{"formula": "Cs1 Er1 Se4", "sg": "P4/nbm", "xc": "MACE-MPA-0 (machine-learned potential)", "remark": "not the ground state", "unit-cell volume [Å³]": 355.8, "number of formula units Z": 2}
{"formula": "Mo7Co6", "sg": "R-3m", "xc": "HSE", "unit cell volume (hexagonal axes) [Å³]": 494.9, "number of formula units Z": 3, "volume per atom [Å³]": 12.69}
{"formula": "Li1 Lu1 Mo2 O8", "sg": "P2", "xc": "r2SCANh", "conventional cell volume [Å³]": 142.6, "number of formula units Z": 1, "volume per atom [Å³]": 11.88}
{"formula": "F1 In1 O3 Se1", "sg": "P2_1/m", "xc": "SevenNet-0 (machine-learned potential)", "cell volume (Z = 2) [Å³]": 188.3}
{"formula": "Ge2 Sb1 Sc1 Se5", "sg": "Cm", "xc": "PET-OMat-S (machine-learned potential)", "conventional cell volume (Z = 2) [Å³]": 464.9}
{"formula": "Fe6 K6 O48 Si17 Sn1", "sg": "P1", "xc": "r2SCAN+U", "unit cell volume [Å³]": 1153, "number of formula units Z": 1}
{"formula": "Cu7 Ir1", "sg": "P4/mmm", "xc": "HSE", "volume of the conventional unit cell [Å³]": 97.83, "number of formula units Z": 1, "volume per atom [Å³]": 12.23}
{"formula": "Y2RuNi", "sg": "Fm-3m", "xc": "SevenNet-0 (machine-learned potential)", "cell volume [Å³]": 316.3, "number of atoms in the cell": 16}